Simulation summary

At the r²SCAN level, tetragonal Cu3CaB in P4mm, No. 99 (same cell size and shape as CaPd3B) shows a frequency of the lowest Γ-point optical mode (negative values denote imaginary frequencies) of 90.40 cm-1. At the r²SCAN level, monoclinic Rb2GeSeTe in P21/m, No. 11 (same cell size and shape as K2GeSeTe) shows a frequency of the lowest Γ-point optical mode (negative values denote imaginary frequencies) of 17.60 cm-1, a direction-averaged optical dielectric constant of 5.987 and a n∞ (orientational average) of 2.447. According to PET-OMat-S+D3(BJ) (machine-learned potential), triclinic C10H12As2 in P-1, No. 2 has a frequency of the lowest Γ-point optical mode (negative values denote imaginary frequencies) of 40.73 cm-1. According to GGA-PBEsol, rhombohedral NbTaC2 in R3m, No. 160 has a frequency of the lowest Γ-point optical mode (negative values denote imaginary frequencies) of 166.3 cm-1. At the r²SCAN level, rhombohedral Ag4SrSb2 in R-3m, No. 166 shows a frequency of the lowest Γ-point optical mode (negative values denote imaginary frequencies) of 41.55 cm-1. At the r²SCAN level, AgCuCdSnSe4 in I-4 shows a frequency of the lowest Γ-point optical mode (negative values denote imaginary frequencies) of 35.05 cm-1. According to GGA-PBEsol, Ag2ZnSiS4 in Pmn21 (+2% biaxial strain in the (001) plane, other dimensions held) has a frequency of the lowest Γ-point optical mode (negative values denote imaginary frequencies) of 37.92 cm-1. At the DFT-LDA level, CaCu2SiS4 in I-42m (-0.8% uniaxial strain along [100]) shows a frequency of the lowest Γ-point optical mode (negative values denote imaginary frequencies) of 53.32 cm-1. At the GGA-PBEsol level, layered LiMoO2 in R-3m shows a frequency of the lowest Γ-point optical mode (negative values denote imaginary frequencies) of 262.2 cm-1. At the GGA-PBEsol level, HfTaZn in Fmmm shows a frequency of the lowest Γ-point optical mode (negative values denote imaginary frequencies) of 47.84 cm-1, an electron-phonon coupling constant λ of 0.533 and a mean free path of electrons at 300 K of 3.126 nm. At the r²SCAN level, SrMgNI in P63mc shows a frequency of the lowest Γ-point optical mode (negative values denote imaginary frequencies) of 28.64 cm-1. At the SevenNet-l3i5 (machine-learned potential) level, tetragonal Ga3RhSr in I4mm, No. 107 shows a frequency of the lowest Γ-point optical mode (negative values denote imaginary frequencies) of 57.22 cm-1. According to DFT-LDA, wurtzite gallium monoarsenide (+2.25% [0001]/[11-20] shear strain) has a frequency of the lowest Γ-point optical mode (negative values denote imaginary frequencies) of 53.93 cm-1. At the GGA-PBEsol level, monoclinic Ga2SeTe2 in Cc, No. 9 (biaxial ε∥ = -0.5%, (010) plane) shows a frequency of the lowest Γ-point optical mode (negative values denote imaginary frequencies) of 36.35 cm-1. At the GGA-PBEsol level, monoclinic Cd4SeTe3 in Pm, No. 6 ((001) in-plane biaxial strain of -1.5%, no out-of-plane cell relaxation) shows a frequency of the lowest Γ-point optical mode (negative values denote imaginary frequencies) of 22.09 cm-1. According to SevenNet-l3i5 (machine-learned potential), monoclinic PbSnAu2Ag2O4 in C2, No. 5 has a frequency of the lowest Γ-point optical mode (negative values denote imaginary frequencies) of 34.21 cm-1. According to r2SCAN+D3(BJ), trigonal La2Cs2SSe3 in P3m1, No. 156 (biaxial ε∥ = +1.5%, (0001) plane) has a frequency of the lowest Γ-point optical mode (negative values denote imaginary frequencies) of 32.52 cm-1, a direction-averaged optical dielectric constant of 4.710, a n∞ (orientational average) of 2.170 and a refractive index difference ne − no of -0.192. At the GGA-PBEsol level, monoclinic Mn5S4Se in Cm, No. 8 (remark: not the ground state) shows a frequency of the lowest Γ-point optical mode (negative values denote imaginary frequencies) of 54.44 cm-1. At the r²SCAN level, triclinic PtLaO4 in P-1, No. 2 shows a frequency of the lowest Γ-point optical mode (negative values denote imaginary frequencies) of 42.97 cm-1. According to HSE, tetragonal CuPdScGe2 in I-4m2, No. 119 (biaxial ε∥ = -2.4%, (001) plane) has a frequency of the lowest Γ-point optical mode (negative values denote imaginary frequencies) of 94.70 cm-1. According to r²SCAN, BaAgGa3 in I-4m2 (on the lattice of BaMgGa3) has a frequency of the lowest Γ-point optical mode (negative values denote imaginary frequencies) of 52.10 cm-1. At the GGA-PBEsol level, monoclinic ZnN6 in C2, No. 5 (biaxial ε∥ = -0.8%, (001) plane) shows a frequency of the lowest Γ-point optical mode (negative values denote imaginary frequencies) of 50.68 cm-1, a direction-averaged optical dielectric constant of 3.100 and a n∞ (orientational average) of 1.761. According to SevenNet-0 (machine-learned potential), Hg4CdS3Se2 in I4mm has a frequency of the lowest Γ-point optical mode (negative values denote imaginary frequencies) of -73.47 cm-1. At the SevenNet-l3i5 (machine-learned potential) level, LaPdAuZn in R3m (on the lattice of LaPdCuZn) shows a frequency of the lowest Γ-point optical mode (negative values denote imaginary frequencies) of 61.40 cm-1.